{"compound": "(331)-oriented LiMgPtAl surface", "space_group": "#216", "method": "r2SCAN", "surface energy γ [J/m2]": 1.2}
{"compound": "(001)-oriented Cr5B2P surface", "space_group": "#140", "method": "r2SCAN", "surface energy γ [J/m2]": 2.1}
{"compound": "(010)-oriented Al5Si18C20PN4 surface", "space_group": "#6", "method": "r2SCAN", "surface energy γ [J/m2]": 2.9}
{"compound": "(010)-oriented UTe4Br5 surface", "space_group": "#2", "system": "Br termination above Br, Br and Br", "method": "r2SCAN+rVV10", "surface energy γ [J/m2]": 0.1}
{"compound": "(110)-oriented SrPbSe2 surface", "space_group": "#123", "system": "18.4 Å film", "method": "LDA", "remark": "doubtful: it includes the strain energy of another functional's geometry", "surface energy γ [J/m2]": 0.3}
{"compound": "AgCuZnGeTe4", "space_group": "I-4", "system": "(110) surface", "method": "r2SCAN+rVV10", "surface energy γ [J/m2]": 0.5}
{"compound": "(110)-oriented CsAl2I6F surface", "space_group": "#205", "method": "r2SCAN", "remark": "perhaps lowered by a distortion", "surface energy γ [J/m2]": 0.0}
{"compound": "(011)-oriented diarsenic pentaselenide surface", "space_group": "#43", "method": "r2SCAN+rVV10", "remark": "may be polar", "surface energy γ [J/m2]": 0.4}
{"compound": "(11-20)-oriented Ir2CoAl surface", "space_group": "#156", "system": "8.1 Å film", "method": "HSE06", "remark": "doubtful: it includes the strain energy of another functional's geometry", "surface energy γ [J/m2]": 2.2}
{"compound": "Ir3Ni", "space_group": "P4/mmm", "system": "(110) surface, 5.7 Å film", "method": "vdW-DF-cx", "remark": "doubtful: it includes the strain energy of another functional's geometry", "surface energy γ [J/m2]": 3.5}
{"compound": "(11-20)-oriented hexagonal FeInO3 surface", "method": "r2SCAN+U+rVV10", "surface energy γ [J/m2]": 1.6}
{"compound": "(110)-oriented Zr4N surface", "space_group": "#64", "method": "r2SCAN+rVV10", "surface energy γ [J/m2]": 2.3}
{"compound": "(11-20)-oriented Ni2Ga2Al surface", "space_group": "#164", "system": "4.0 Å film", "method": "PBEsol", "surface energy γ [J/m2]": 1.6}
{"compound": "(011)-oriented ZnMnCrS4 surface", "space_group": "#74", "system": "half a layer of Cr termination above Zn", "method": "r2SCAN", "surface energy γ [J/m2]": 0.9}
{"compound": "(100)-oriented ZrCuGa surface", "space_group": "#62", "system": "9.7 Å film", "method": "r2SCAN+SOC", "remark": "doubtful: it includes the strain energy of another functional's geometry", "surface energy γ [J/m2]": 2.1}
{"compound": "(114)-oriented BaHgO2 surface", "space_group": "#140", "method": "r2SCAN", "surface energy γ [J/m2]": 0.5}